Within DFT (r2SCAN), ScMg₃S₄ (I4/mmm, No. 139) is found to have a mean Bader atomic volume of magnesium of 5.6 Å3, a mean Bader atomic volume of scandium of 11.1 Å3 and a mean Bader atomic volume of sulfur of 28.5 Å3.
Within r2SCAN shifted to the HSE06 gap, Au₂KF₇ (C2/c, No. 15) is found to have a refractive index n (λ → ∞) of 1.62, a high-frequency dielectric constant of 2.64, a n(589 nm) of 1.65, a birefringence in the long-wavelength limit of 0.208, a birefringence Δn at 589 nm of 0.230 and a reciprocal dispersive power of 34.
Within r2SCAN+rVV10, ZrNaKCl₆ (P-31c, No. 163) is found to have an electron effective mass in the ab plane of 15 m0 and an electron effective mass along c of 21 m0.
Within r2SCAN+rVV10, a film of cubic LaPd₃(111) on trigonal Mg₄Ta₂O₉(0001) is found to have a shortest nearest-neighbor distance across the interface of 2.50 Å and a potential step due to the interface dipole of 1.65 eV.
Within r2SCAN+U, MgFeVP₄O₁₄ (P1, No. 1) is found to have an energy above the ground-state hull of 26 meV per atom and a density ρ of 3.05 g/cm³.
Within DFT (r2SCAN), Sc4AsSe2S (P2/m) is found to have an elastic modulus c46 of 23.2 GPa.
Within BLYP, the (110) surface of TiTaNbIr (F-43m) (8.9 Å film) is found to have a work function φ of 4.07 eV.
HfMoSe4 (P-3m1) was studied in r2SCAN+rVV10, where its density ρ equals 7.210 g/cm³, its average nearest-neighbour interatomic distance equals 2.605 Å, its unit-cell parameter a equals 3.573 Å, its c-axis lattice parameter equals 24.60 Å and its avg. NN distance at the Mo site (6 neighbors) equals 2.579 Å.